Formula  Symmetry  Theory  Remark  Result
2H-tungsten diselenide  -  DFT (LDA)  -  volume of the unit cell (6 atoms) 117.2 Å³
LiCuZnSi  F-43m  DFT (r2SCAN)  -  unit cell volume 202.9 Å³; number of atoms in the cell 16
O$_{6}$Sc$_{2}$Sr$_{3}$  I4/mmm  rigid-ion Morse (force field)  -  unit cell volume (22 atoms) 340.1 Å³
Al$_{2}$BeP$_{2}$S  P$\bar{6}$m2  DFT (r2SCAN)  -  unit cell volume 111.5 Å³; number of formula units Z 1; volume per atom 18.59 Å³
boron nitride  F$\bar{4}$3m  LAK  -  cell volume (Z = 4) 47.68 Å³; volume per atom 5.960 Å³
Ba$_{2}$O$_{6}$RuSn  P4/mmm  DFT (r2SCAN)  doubtful  volume of the conventional unit cell 135.3 Å³; number of atoms in the cell 10; volume per atom 13.53 Å³
Al$_{2}$IrRh  Fm$\bar{3}$m  DFT (LDA)  -  conventional cell volume 208.9 Å³; number of formula units Z 4
CuMoRu$_{5}$W  Amm2  DFT (r2SCAN)  -  cell volume (Z = 2) 220.5 Å³; volume per atom 13.78 Å³
Na$_{4}$O$_{5}$W  I4  DFT (r2SCAN)  -  volume of the conventional unit cell 248.3 Å³; number of formula units Z 2
BaPbSeTe  R3m  DFT (r2SCAN)  -  unit cell volume (hexagonal axes) 433.7 Å³; number of formula units Z 3
CuLaS$_{2}$  Pmma  DFT (r2SCAN)  -  unit cell volume (Z = 2) 198.8 Å³
CKLaO$_{6}$Si  Pmn2$_{1}$  SevenNet-0 (machine-learned potential)  -  conventional cell volume 314.8 Å³; number of atoms in the cell 20
zinc telluride  -  DFT (PBEsol)  -  volume of the conventional unit cell 223.9 Å³; number of atoms in the cell 8
ordered Cd$_{0.75}$Zn$_{0.25}$S$_{0.75}$Te$_{0.25}$  P3m1  Stillinger-Weber (force field)  -  unit-cell volume 202.9 Å³; number of atoms in the cell 8; volume per atom 25.37 Å³
BaCoCuLuO$_{5}$  P4mm  MACE-MPA-0 (machine-learned potential)  -  cell volume V (9 atoms) 117.8 Å³
C$_{4}$ScY$_{5}$  C2/m  DFT (PBEsol)  -  cell volume (Z = 2) 390.3 Å³; volume per atom 19.51 Å³
FKN$_{2}$Rb  C2/m  PET-MAD-S 1.6 (machine-learned potential)  -  unit cell volume 397.7 Å³; number of atoms in the cell 20
SrCaNCl  P21/m  r²SCAN+rVV10  -  cell volume 165.4 Å³; number of atoms in the cell 8; volume per atom 20.67 Å³
chromium nitride  I4/mmm  SevenNet-l3i5 (machine-learned potential)  -  cell volume V 35.92 Å³; number of atoms in the cell 4
BaIn$_{2}$O$_{4}$  P2$_{1}$/m  SevenNet-0 (machine-learned potential)  -  volume of the conventional unit cell 229.1 Å³; number of atoms in the cell 14
double perovskite tricalcium tungstate  -  MS2  -  volume of the conventional unit cell (Z = 2) 256.6 Å³
HfMnIr2  Fm-3m  AM05  -  unit-cell volume 245.4 Å³; number of atoms in the cell 16
Na2YAgI6  R3  WC  -  conventional cell volume (hexagonal axes, 30 atoms) 1140 Å³; volume per atom 37.99 Å³
CoCuZr$_{2}$  Fm$\bar{3}$m  DFT (r2SCAN)  -  conventional cell volume (Z = 4) 271.5 Å³